We ran SG4 on tetragonal Ni$_2$LiP$_2$ (I4/mmm) and found that its average DOS within approximately ±0.2 eV of the Fermi level is 0.513 states/eV per atom.
When monoclinic In$_3$AsP$_2$ (Cc) is calculated with HSE06, the calculated electronic band gap is 1.1 eV.
When a (110) slab of orthorhombic Pd$_3$Cs$_2$S$_4$ (Fmmm) (5.4 Å thick film) is calculated with r2SCAN, the surface electron affinity (EA) is 3.0 eV.
When MgCd2Se2S (Cmc21) is calculated with r2SCAN's bands fitted to HSE06's (with spin-orbit coupling), the E$_g$ of the adopted band structure in HSE06 with spin-orbit interaction is 2.31 eV.
When Pd2AuF6 (C2/m) is calculated with r2SCAN+rVV10, the K/μ is 2.96, the longitudinal wave velocity is 2.68 km/s, the shear wave velocity is 1.29 km/s, the Debye velocity is 1.45 km/s, the Debye temperature T$_D$ is 174 K and the minimum phonon thermal conductivity is 0.47 W m-1 K-1.
We ran r2SCAN+rVV10 on orthorhombic SnCd$_2$As$_4$ (Pnma) and found that its Cd 4d orbital occupancy per atom is 10, its occupied Cd 4d band center relative to the valence band maximum is -8.94 eV, its Sn 5s orbital occupancy per atom is 1.3, its occupied Sn 5s band center relative to the valence band maximum is -8.07 eV, its Sn 5p orbital occupancy per atom is 2.3 and its As 4s orbital occupancy per atom is 1.7.
When a (20-1) slab of monoclinic Al$_2$Ag$_2$Te$_3$Se (C2) (Te-terminated, with Al beneath, from the bulk band edges) is calculated with HSE06, the surface electron affinity (EA) is 3.8 eV.
We ran r2SCAN on trigonal HfScZn$_6$N$_6$ (P-3m1) and found that its lowest of the three principal plasma energies is 1.31 eV, its ratio of the second-largest to the largest principal plasma energy is 1, its solar absorption efficiency of a flat surface is 74 %, its luminous transmittance in daylight (10 nm film) is 78 %, its localised surface plasmon Q factor (−ε$_1$/ε$_2$) for 633 nm light is 0.00 and its reflectance R at λ = 633 nm is 19 %.